{"formula": "anhydrite II (calcium sulfate)", "case": "(010)-oriented surface, terminated by 2 O over CaS, from the bulk band edges", "xc": "r2SCAN", "E_vac − E_CBM [eV]": 0.75}
{"formula": "thorium nitride iodide", "sg": "P4/nmm, #129", "case": "(001)-oriented surface, terminated by I over Th, from the bulk band edges", "xc": "r²SCAN+rVV10", "E_vac − E_CBM [eV]": 3.14}
{"formula": "calciborite (CaB2O4)", "sg": "Pccn", "case": "(110) surface, ending in Ca over O, from the bulk band edges", "xc": "r2SCAN", "E_vac − E_CBM [eV]": -1.86}
{"formula": "Cd4Te3Se", "sg": "Pmm2, #25", "case": "(001)-oriented surface, terminated by half a plane of Cd over 2 Te, from the bulk band edges", "xc": "r²SCAN+rVV10", "E_vac − E_CBM [eV]": 4.30}